compound	space group	theory	remark	result
KInGe2O6	C2/c	DFT-r2SCAN	-	cell volume (40 atoms) 536.6 Å³
TiVAl2	I4/mmm	PET-OMat-S (machine-learned potential)	-	cell volume (Z = 2) 121.3 Å³
KNiNpSe3	P2_1/m	r²SCAN+rVV10	-	cell volume (12 atoms) 328.8 Å³
K4TeSe	P4/mmm	PBEsol+D3(BJ)-ATM	-	cell volume 228.4 Å³; number of atoms in the cell 6
La6Ga11TaO28	C2	DFT-r2SCAN	-	cell volume 1208 Å³; number of formula units Z 2
LuBiSc2O6	R32	PW91	-	cell volume (hexagonal axes, Z = 3) 389.1 Å³
KAuTe	Pmma	r²SCAN+rVV10	-	cell volume 209.0 Å³; number of atoms in the cell 6
BaSr3Rh2H10	Pmm2	PET-OMat-S (machine-learned potential)	-	cell volume 233.6 Å³; number of formula units Z 1
La2Sc2HfZrPt4	C222	DFT-PBEsol	-	cell volume 447.9 Å³; number of atoms in the cell 20; volume per atom 22.39 Å³
KAg	R-3m	r²SCAN+rVV10	-	cell volume (hexagonal axes, Z = 6) 488.3 Å³
CaZn2Ga2	I4/mmm	DFT-PBEsol	-	cell volume 184.4 Å³; number of atoms in the cell 10
LaNiSb	P6_3/mmc	vdW-DF-cx	-	cell volume (Z = 2) 138.4 Å³
NbRhCo2Ni2	Imm2	HISS	doubtful	cell volume 153.8 Å³; number of formula units Z 2
In2S3	R3m	r²SCAN+rVV10	-	cell volume (hexagonal axes, 15 atoms) 358.8 Å³
SiC	Pmma	PBE+D3	-	cell volume 42.44 Å³; number of formula units Z 2; volume per atom 10.61 Å³
Fe6Cu3PdNi2	P4/mmm	SevenNet-0 (machine-learned potential)	-	cell volume 143.4 Å³; number of formula units Z 1